r²SCAN+U gives trigonal K1 O6 Pu1 Ti1 [P-31c] an occupation n_3p per K atom of 6.0, an occupied K 3p band center relative to the valence band maximum of -10.72 eV, an occupation n_6d per Pu atom of 1.5, an occupied Pu 6d band center relative to the valence band maximum of -3.44 eV, an occupation n_5f per Pu atom of 4.7 and an occupied Pu 5f band center relative to the valence band maximum of -1.89 eV.
r²SCAN+U+rVV10 gives rhombohedral Br8 Sn1 V3 [R-3m] a ΔE_hull of 47 meV per atom, a ρ of 4.49 g/cm3 and a DFT+SOC formation energy of -1.062 eV/atom.
r²SCAN+rVV10 gives monoclinic Ge3 Se2 Te1 [P2_1/m] a hole effective mass along the a axis of 0.36 m_e, a hole mass along the b-axis of 0.66 m_e and a hole effective mass m_h* normal to the (001) plane of 8.9 m_e.
MACE-MPA-0 (machine-learned potential) predicts that ZrNiCuAl [F-43m] (+1.5% biaxial strain in the (001) plane, other dimensions held) has a lowest zone-centre optic mode frequency (negative when imaginary) of 110.0 cm-1.